r2SCAN+rVV10, harmonic, at constant volume run on monoclinic Bi3InS6 (No. 11) finished: harmonic heat capacity at 298 K by r2SCAN = 234 J/(mol K)
r²SCAN run on cubic TiCoRuSn (No. 216) finished: energy above hull = 67 meV/atom, cohesive energy = 5.19 eV/atom, states at Fermi level = 0.37 per eV per atom, unenhanced Sommerfeld coefficient = 3.48 mJ/(mol K²), density = 9.16 g/cm³, formation energy with spin-orbit coupling = -0.441 eV/atom